Computed values

1. CuGaTi2O6 (R3): PBEsol lattice constant a 5.050 Å, lattice constant c 13.67 Å, density 5.364 g/cm³, mean distance to the nearest neighbour 1.905 Å
2. CaTe2O5 (P21/c): HSE06+D3 lattice constant a 9.313 Å, lattice constant b 5.606 Å, lattice constant c 10.944 Å, cell angle β 115.24 degrees
3. CeIn3 (Pm-3m): rev-vdW-DF2 lattice constant a 4.678 Å [experiment: a = 4.689 Å (Cu3Au type)]
4. Hf3NbCN3 (Amm2), -1% biaxial strain in the (001) plane: r²SCAN lattice constant a 3.167 Å, lattice constant b 6.347 Å, lattice constant c 9.099 Å, density 12.39 g/cm³, mean distance to the nearest neighbour 2.221 Å, shortest distance from C to its first shell of neighbours 2.200 Å